Computed values

GaMnGe (P4/nmm)
functional: DFT-HSE06
unit-cell volume: 103.9 Å³
number of formula units Z: 2

C4H7N3S2 (P2_1/c)
functional: r2SCAN+D3(BJ)
remark: doubtful: the cells may differ in a second way, such as a distortion that only some of them made, so their differences needn't come from the stated change
unit-cell volume (64 atoms): 683.8 Å³

ZnHgMg2S4 (I-42m)
functional: vdW-DF2
unit-cell volume (16 atoms): 389.8 Å³

Sn2GeSiO8 (Cmm2)
functional: DFT-PBE
unit-cell volume: 255.9 Å³
number of formula units Z: 2

Fe3Co3Pt (I4mm)
functional: DFT-PBEsol
unit-cell volume (Z = 2): 162.8 Å³

AlKSiS4 (I222)
functional: DFT-r2SCAN
unit-cell volume: 365.1 Å³
number of formula units Z: 2
volume per atom: 26.08 Å³

MoZrHfSe6 (P312)
functional: r2SCAN+rVV10
unit-cell volume: 217.0 Å³
number of atoms in the cell: 9
volume per atom: 24.11 Å³

BaAl2Sn3 (P6/mmm)
functional: optB88-vdW
unit-cell volume (Z = 1): 178.8 Å³
volume per atom: 29.80 Å³

V4Ce3SrO16 (P-4m2)
functional: r2SCAN+U
unit-cell volume (24 atoms): 349.4 Å³

AuPt3 (P4/mmm)
functional: DFT-r2SCAN
unit-cell volume (Z = 1): 63.44 Å³

Ag4Mg2Sr (I4/mmm)
functional: vdW-DF2
unit-cell volume: 328.0 Å³
number of formula units Z: 2

Yb2YF7 (C2/c)
functional: r2SCANh
unit-cell volume (40 atoms): 501.2 Å³